First-principles data

dysprosium iron oxide DyFeO3 [P63cm, #185] by r2SCAN meta-GGA (remark: 4f moments left out) → maximum local magnetic moment 3.70 μ_B, magnetisation μ0M 0.00 T, min(E_non-FM) − EFM -203 meV per magnetic atom; vs experimental value: DyFeO3 (Pnma): saturation magnetisation = 0.0128 T
yttrium manganese oxide Y2Mn2O5 [Pbam, #55] by r2SCAN+U → maximum local magnetic moment 4.25 μ_B, magnetisation μ0M 0.00 T, min(E_non-FM) − EFM -24 meV per magnetic atom